1. bismuth selenide iodide [P6_3mc, #186]: rVV10 lowest optical phonon at the zone centre (negative if imaginary) 18.85 cm⁻¹
2. Na2CaCl4 [C2/m]: MACE-MPA-0 (machine-learned potential) lowest optical phonon at the zone centre (negative if imaginary) 54.79 cm⁻¹
3. PtAl6 [C2/m]: DFT-HSE06 lowest optical phonon at the zone centre (negative if imaginary) 72.68 cm⁻¹
4. ordered Ba0.25Sr0.75ClBr [I4mm, #107]: DFT-r2SCAN lowest optical phonon at the zone centre (negative if imaginary) 43.32 cm⁻¹, mean electronic relative permittivity 2.945, long-wavelength refractive index (mean over directions) 1.716, birefringence (extraordinary less ordinary index) -0.008